Calculated properties

Zn₄ZrSr [P6/mmm] | r2SCAN | CIELAB lightness L* 78 | CIELAB a* -4 | CIE b* -3 | CIELAB chroma 5
ordered Ga₀.₂₅Al₀.₇₅Sb [P3m1], neutral Sb-site vacancy (site 1 of 4), 32-atom cell | B1WC (remark: doubtful) | net spin magnetic moment per cell 0.500 μ_B | largest single-site spin moment (m_max) 0.039 μ_B
HfPbO4 [Pmmm] | r2SCAN | volume 13.3 Å^3/atom
MoCa₂O₅ [C2] | CHGNet 0.3.0 (machine-learned potential) | volume 15.6 Å^3/atom
PdSb4 [P21/c] | r2SCAN+rVV10 | CIELAB lightness L* 79 | CIELAB a* 1 | CIE b* 0.00 | CIELAB chroma 1
GaMn₄Ti [C2/m] | r2SCAN | EFG tensor eigenvalue Vzz for Ti 2.11 ×10²¹ V/m² | asymmetry parameter η of the Ti EFG tensor 0.08 | Ti quadrupolar coupling constant CQ (absolute value) 12.6 MHz | highest NQR transition frequency for Ti 2.70 MHz | EFG tensor eigenvalue Vzz for Ga -2.62 ×10²¹ V/m² | asymmetry parameter η of the Ga EFG tensor 0.62
PtY [P6₃/mmc] | BEEF-vdW | ΔEf -1.18 eV atom⁻¹ [experiment: PtY (phase not stated): formation enthalpy -208 kJ/mol (298 K, high temperature calorimetry)]
Cu₆Pt₂Mn(100) [C2/m], 10.5 Å film | PBEsol (remark: not the ground state) | magnetization M 0.43 μB/atom
TaBi₂YBa₄O₁₂ [P2/m] | r2SCAN | theoretical band gap 1.10 eV
KSn₂P₃O₁₂ [R3̄c] | r2SCAN | ratio of bulk to shear moduli (K/G) 2.60 | longitudinal sound velocity vL 7.28 km/s | transverse acoustic velocity 3.67 km/s | mean sound speed 4.12 km/s | Debye temperature 510 K | minimum lattice thermal conductivity κ_min 1.4 W/(m·K)
Sr₂Cs₂AsP [P4mm] | r2SCAN+rVV10 shifted to the HSE06 gap | theoretical energy difference ΔE (absorption onset minus band gap) 0.30 eV | direct absorption edge (α = 10 μm⁻¹) 2.61 eV | direct optical absorption coefficient α at λ = 589 nm 0.72 per μm | theoretical maximum power conversion efficiency of a 0.5 μm thick solar cell from direct absorption 16.1 %
LaSbP₂(010) [Cm], 7.9 Å film | LAK | surface electron affinity χ 4.35 eV
SnGe2 [I41/amd], (103) surface | r2SCAN | work function 4.97 eV
C7H9ClN4O [P-1] | r2SCAN+rVV10 | Cl quadrupolar coupling constant CQ (absolute value) 6.11 MHz | highest NQR transition frequency for Cl 3.19 MHz
vertical CaI₂/GaSe heterostructure of monolayers | r2SCAN+rVV10 with HSE06 band edges (remark: this method failed a lab check: barrier for holes) | valence band offset Ev(GaSe) − Ev(CaI₂) 0.757 eV
AcNa₃O₃ [Pm3̄m] | r2SCAN + spin-orbit coupling | SO split-off energy 1.13 eV | valence-band spin splitting 0.00 meV | valence-band spin-splitting coefficient α 0.00 eV Å | magnitude of the conduction-band spin splitting 0.00 meV | CB spin-splitting coefficient α 0.00 eV Å
Au₂Cu₄Pd [P4̄m2] | PET-MAD-S 1.6 (machine-learned potential) | ΔEf 0.03 eV atom⁻¹
In₂Ni₉Ce [P4/mbm] | r2SCAN | volume 13.5 Å^3/atom
Mo2WCo3AlGe2 [Pm] | HSE06 | DOS within ~0.2 eV of EF 0.534 states/eV per atom
NiFeScP₂ [I4̄m2] | r2SCAN | density of states at the Fermi level 0.36 per eV per atom
AuSeO₃ [P1̄], F incorporated on the O sublattice, site 2i at 0.39 0.06 0.82 | r2SCAN+rVV10 with HSE06 band edges | 0–0 transition energy for hole capture starting from charge state 0 1.17 eV | classical barrier for nonradiative hole capture in charge state 0 0.04 eV
Pd₂ZrSi₂ [I4/mmm] | r2SCAN | superconducting gap Δ 0.21 meV | relative variation of the superconducting energy gap Δ 60 % | superconducting London penetration depth 44 nm | coherence length ξ 410 nm | phonon-enhanced Sommerfeld coefficient 8.2 mJ/(K² mol of formula units) | D(EF) including both spins 0.46 per eV per atom
Fe₀.₅Pb₀.₅Pt₃ [Pm3̄m], randomly mixed alloy | r2SCAN | mean absolute spin magnetic moment within Fe atomic spheres 3.68 μ_B | mean absolute spin magnetic moment within Pt atomic spheres 0.08 μ_B
Y4Zn3In [Im-3m] | r2SCAN | volume 23.8 Å^3/atom
SnHgCu₂Te₃S [Cm], p-type conduction | r2SCAN + spin-orbit coupling (remark: The undoped crystal's own electrons and holes change the coefficient by 10 μV/K or more up to 10²⁰ per cm³ at 300 K, up to 10²⁰ at 600 K and up to 10²⁰ at 900 K, and the second set's often at heavier doping and lower temperature too. Those values, of which some even have their sign reversed, hang on the overlap, and on giving electrons and holes the same relaxation time. r2SCAN can close a real gap. HSE06 gives these bands a gap of 0.25 eV) | Seebeck coefficient S at T = 600 K and doping concentration 1e+18 cm⁻³ -10 uV/K | Seebeck coefficient S at T = 600 K and doping concentration 1e+19 cm⁻³ 1 uV/K | Seebeck coefficient S at T = 600 K and doping concentration 1e+20 cm⁻³ 74 uV/K | Seebeck coefficient S at T = 600 K and doping concentration 1e+21 cm⁻³ 87 uV/K
UHTeBr [R3m] | r2SCAN+rVV10 | N(EF) with SOC 0.06 per eV per atom
HfO2 [Pca21], interstitial Ni | r2SCAN, against HSE06's band edges | position of the defect's donor level below E_CBM 2.16 eV | distance of the deepest charge transition level from the closer band edge 2.61 eV | acceptor ionization energy 4.85 eV
UHSBr [R3m] | r2SCAN+rVV10 shifted to the HSE06 gap | ordinary refractive index at 589 nm 3.59 | RI at 589 nm (along c) 2.24
ZnCu₃Zr [P2₁/m] | r2SCAN | hyperbolic bandwidth 0.00 eV | ⟨ε2^inter⟩ (800–2500 nm) 48
SnGa₅Mg₄ [P4/mmm] | r2SCAN | bare Drude plasma energy 8.31 eV | minimum Drude plasma frequency over polarization directions 6.99 eV | lowest plasmon frequency 13.15 eV | LSPR quality factor −ε′/ε″ (λ = 633 nm) 1.4 | solar absorptance αs (opaque) 13 % | light transmittance τv of a 10 nm layer 13 %
PdMoGeSi [Pmn2₁] | PBEsol | B0 179 GPa
PtMgPr [P6̄2m] | r2SCAN | G 24.8 GPa | Young's modulus (Y) 67.5 GPa | Poisson's coefficient ν 0.36 | density ρ 8.68 g/cc | K 80.5 GPa | universal anisotropy index A^U 0.31